Simulation summary

With DFT-r2SCAN, we obtain for wurtzite aluminum arsenide a volume of the conventional unit cell (4 atoms) of 91.48 Å³.
Calculations on rhombohedral Cu3Si2 (R-3m) with DFT-r2SCAN yield a unit cell volume (hexagonal axes, Z = 3) of 183.0 Å³ and a volume per atom of 12.20 Å³.
Calculations on monoclinic C14H16N2OS (P2_1) with r2SCAN+rVV10 yield a cell volume V (Z = 2) of 647.4 Å³ and a volume per atom of 9.520 Å³.
Calculations on rhombohedral ordered Ga0.25In0.75N (R-3m) with DFT-r2SCAN yield a volume of the conventional unit cell (hexagonal axes, 24 atoms) of 284.5 Å³.
With DFT-HSE06, we obtain for monoclinic Cu2CdSnTe2Se2 (C2) a volume of the conventional unit cell (Z = 2) of 441.1 Å³.
With r2SCAN+rVV10, we obtain for Ba2MnAuTe2F3 (Cm) a unit cell volume of 895.7 Å³ and a number of atoms in the cell of 36.
With DFT-r2SCAN, we obtain for tetragonal MgIn2Ga (I4/mcm) a cell volume of 728.6 Å³, a number of formula units Z of 8 and a volume per atom of 22.77 Å³.
Calculations on orthorhombic Sc6Mg5Ga (Cmmm) with DFT-r2SCAN yield a volume of the unit cell of 535.2 Å³ and a number of atoms in the cell of 24.
With DFT-r2SCAN, we obtain for Sr2BiTaO6 (Amm2) a unit cell volume of 464.0 Å³ and a number of formula units Z of 2.
Calculations on rhombohedral TlLuYCl7 (R3) with DFT-HSE06 yield a cell volume (hexagonal axes) of 897.6 Å³ and a number of atoms in the cell of 30.
With HISS+SOC, we obtain for Pd2AuTe6 (P-31m) a volume of the conventional unit cell of 223.8 Å³ and a number of atoms in the cell of 9.
With r2SCAN+D3(BJ), we obtain for tetragonal MgAg6Al (P4/mmm) a conventional cell volume (8 atoms) of 133.0 Å³.